Simulation summary

When ScWIr6 (P4/mmm) is calculated with r2SCAN meta-GGA, the energy above the convex hull is 0.0 meV per atom, the E_coh is 7.43 eV per atom, the electronic DOS g(EF) is 0.45 per eV per atom, the bare Sommerfeld coefficient is 8.48 mJ/(mol K²), the calculated density is 19.5 g/cm3 and the formation energy per atom including spin-orbit coupling is -0.572 eV per atom.